Calculated properties

Calculations on Ca4NaB3O9 (space group C2) with a learned potential, harmonic, at constant volume, on a structure that the potential relaxed and DFT didn't yield a MLIP harmonic CV(298 K) of 287 J/(mol K).

With a learned potential, harmonic, at constant volume, on a structure that the potential relaxed and DFT didn't, we obtain for Mn5O8 (space group C2/m) a MLIP harmonic CV(298 K) of 237 J/(mol K).

With a learned potential, harmonic, at constant volume, on a structure that the potential relaxed and DFT didn't, we obtain for KPdNO5 (space group P3) a MLIP harmonic CV(298 K) of 135.2 J/(mol K).

With PET-MAD, harmonic, at constant volume, on a structure that the potential relaxed and DFT didn't, we obtain for Li3N3Br2 (space group C2/m) (element: Li) a MLIP harmonic CV(298 K) of 162.4 J/(mol K).

Calculations on TcSc (space group Pm-3m) with a learned potential, harmonic, at constant volume, on a structure that the potential relaxed and DFT didn't yield a MLIP harmonic CV(298 K) of 47.2 J/(mol K).

With a learned potential, harmonic, at constant volume, on a structure that the potential relaxed and DFT didn't, we obtain for ReGdH9 (space group P-6m2) (element: H) a MLIP harmonic CV(298 K) of 104 J/(mol K).

In experiments on CaB2O4 (Pbcn), the heat capacity is 103.98 J/(mol K) (single crystal, 298 K). With a learned potential, harmonic, at constant volume, on a structure that the potential relaxed and DFT didn't, we obtain for CaB2O4 (space group C2/c) a MLIP harmonic CV(298 K) of 102.2 J/(mol K).

With a learned potential, harmonic, at constant volume, on a structure that the potential relaxed and DFT didn't, we obtain for Ag2GaTe2I (space group I-4m2) (element: Ag) a MLIP harmonic CV(298 K) of 145.8 J/(mol K).